MgInIrS4 [Imma], temperature: 300, mass of: In, mass: 45.0 by Boltzmann equation in PET-MAD, on a structure that the potential relaxed and DFT didn't, with In's mass set to 45 -> wave-like tunneling fraction of κL at 300 K from the Boltzmann transport equation with a machine learning potential and one element's atomic mass altered 2.08 %, Γ_4ph/Γ_total of heat-carrying modes (300 K, MLIP-based BTE, modified mass for one element) 4.2 %, mean free path Λ50 at which the normalized cumulative κ_lat reaches 0.5 (BTE with an ML potential, one element's mass modified, T = 300 K) 117.0 nm, lattice thermal conductivity along the a axis at 300 K from the Boltzmann transport equation using a machine learning interatomic potential, with the mass of one element altered 12.24 W/m·K, MLIP-based phonon thermal conductivity in the b direction at 300 K from Boltzmann transport theory with one element's mass artificially altered 9.15 W/m·K, c-axis κL at 300 K (MLIP, phonon BTE, one element's mass modified) 10.13 W/m·K